Simulation summary

orthorhombic Sr$_3$FeN$_3$ (Cmcm, No. 63), at 300 K by r2SCAN => cubic force at classical thermal amplitudes (% of harmonic) 19, 4ph percentage of the scattering rate of heat-carrying modes 6, Wigner coherence term as a percentage of total κ$_L$ 6
AgAlSnTe4 (I-4), at 600 K by r2SCAN+rVV10 => cubic force at classical thermal amplitudes (% of harmonic) 29, 4ph percentage of the scattering rate of heat-carrying modes 27, Wigner coherence term as a percentage of total κ$_L$ 8
olivine-type NaSmGeO$_4$, at 600 K by r2SCAN => cubic force at classical thermal amplitudes (% of harmonic) 22, 4ph percentage of the scattering rate of heat-carrying modes 11, Wigner coherence term as a percentage of total κ$_L$ 22
gamma0-lithium magnesium orthosilicate, at 300 K by r2SCAN => cubic force at classical thermal amplitudes (% of harmonic) 15, 4ph percentage of the scattering rate of heat-carrying modes 5, Wigner coherence term as a percentage of total κ$_L$ 6
cubic BaZn$_3$Sn$_4$O$_{12}$ (Im$\bar{3}$, No. 204), at 600 K by r2SCAN => cubic force at classical thermal amplitudes (% of harmonic) 22, 4ph percentage of the scattering rate of heat-carrying modes 14, Wigner coherence term as a percentage of total κ$_L$ 23
AlTaO4 (I41md), at 600 K by r2SCAN => cubic force at classical thermal amplitudes (% of harmonic) 17, 4ph percentage of the scattering rate of heat-carrying modes 11, Wigner coherence term as a percentage of total κ$_L$ 15
Rb2Pd3S4 (Fmmm), at 600 K by r2SCAN => cubic force at classical thermal amplitudes (% of harmonic) 30, 4ph percentage of the scattering rate of heat-carrying modes 27, Wigner coherence term as a percentage of total κ$_L$ 11
orthorhombic strontium yttrate (SrY$_2$O$_4$) (Cmcm, No. 63), at 600 K by r2SCAN => cubic force at classical thermal amplitudes (% of harmonic) 21, 4ph percentage of the scattering rate of heat-carrying modes 16, Wigner coherence term as a percentage of total κ$_L$ 13
tetragonal Mg$_2$ZnMoN$_4$ (I$\bar{4}$2m, No. 121), at 300 K by r2SCAN => cubic force at classical thermal amplitudes (% of harmonic) 15, 4ph percentage of the scattering rate of heat-carrying modes 4, Wigner coherence term as a percentage of total κ$_L$ 1
rhombohedral CaPt(BO$_3$)$_2$ (R$\bar{3}$, No. 148), at 300 K by r2SCAN => cubic force at classical thermal amplitudes (% of harmonic) 13, 4ph percentage of the scattering rate of heat-carrying modes 4, Wigner coherence term as a percentage of total κ$_L$ 2
Cu2Mg(PO4)2 (P1), at 600 K by r2SCAN => cubic force at classical thermal amplitudes (% of harmonic) 20, 4ph percentage of the scattering rate of heat-carrying modes 19, Wigner coherence term as a percentage of total κ$_L$ 18
monoclinic InGa$_2$MoO$_6$ (C2/c, No. 15), at 600 K by r2SCAN+U => cubic force at classical thermal amplitudes (% of harmonic) 23, 4ph percentage of the scattering rate of heat-carrying modes 8, Wigner coherence term as a percentage of total κ$_L$ 5
hexagonal Cu$_6$GeMoS$_8$ (P6$_3$mc, No. 186), at 600 K by r2SCAN => cubic force at classical thermal amplitudes (% of harmonic) 28, 4ph percentage of the scattering rate of heat-carrying modes 19, Wigner coherence term as a percentage of total κ$_L$ 7
rhombohedral ordered Ba$_{0.5}$Ca$_{0.5}$F (R$\bar{3}$m, No. 166), at 300 K by r2SCAN => cubic force at classical thermal amplitudes (% of harmonic) 29, 4ph percentage of the scattering rate of heat-carrying modes 9, Wigner coherence term as a percentage of total κ$_L$ 2
ScOI (C2/m), at 600 K by r2SCAN+rVV10 => cubic force at classical thermal amplitudes (% of harmonic) 21, 4ph percentage of the scattering rate of heat-carrying modes 20, Wigner coherence term as a percentage of total κ$_L$ 14
monoclinic CaGeSiO$_5$ (C2/c, No. 15), at 300 K by r2SCAN => cubic force at classical thermal amplitudes (% of harmonic) 13, 4ph percentage of the scattering rate of heat-carrying modes 8, Wigner coherence term as a percentage of total κ$_L$ 7
monoclinic Ga$_2$SeS$_2$ (Cc, No. 9), at 300 K by r2SCAN => cubic force at classical thermal amplitudes (% of harmonic) 18, 4ph percentage of the scattering rate of heat-carrying modes 12, Wigner coherence term as a percentage of total κ$_L$ 1
monoclinic ZrTeSeS (P2$_1$/m, No. 11), at 300 K by r2SCAN+rVV10 => cubic force at classical thermal amplitudes (% of harmonic) 18, 4ph percentage of the scattering rate of heat-carrying modes 4, Wigner coherence term as a percentage of total κ$_L$ 3
BaTe3O7 (P21/c), at 300 K by r2SCAN => cubic force at classical thermal amplitudes (% of harmonic) 15, 4ph percentage of the scattering rate of heat-carrying modes 9, Wigner coherence term as a percentage of total κ$_L$ 41
rhombohedral Ba$_3$Sr$_3$NbO$_8$ (R$\bar{3}$m, No. 166), at 300 K by r2SCAN => cubic force at classical thermal amplitudes (% of harmonic) 22, 4ph percentage of the scattering rate of heat-carrying modes 9, Wigner coherence term as a percentage of total κ$_L$ 22
orthorhombic Ga$_5$P$_3$Se$_3$ (Pmm2, No. 25), at 600 K by r2SCAN => cubic force at classical thermal amplitudes (% of harmonic) 22, 4ph percentage of the scattering rate of heat-carrying modes 23, Wigner coherence term as a percentage of total κ$_L$ 3
orthorhombic Ba$_2$CrS$_3$ (Pnma, No. 62), at 300 K by r2SCAN+rVV10 => cubic force at classical thermal amplitudes (% of harmonic) 23, 4ph percentage of the scattering rate of heat-carrying modes 7, Wigner coherence term as a percentage of total κ$_L$ 8
BeAlSiO4(OH) (P21/c), at 300 K by r2SCAN => cubic force at classical thermal amplitudes (% of harmonic) 12
tetragonal BaPr$_2$PdO$_5$ (P4/mbm, No. 127), at 300 K by r2SCAN => cubic force at classical thermal amplitudes (% of harmonic) 15, 4ph percentage of the scattering rate of heat-carrying modes 13, Wigner coherence term as a percentage of total κ$_L$ 15